DFT-r2SCAN run on Li3Al(BO3)2 [P-1, triclinic] finished: constant-volume specific heat (Cv, 298 K) = 1.10 J/(g K)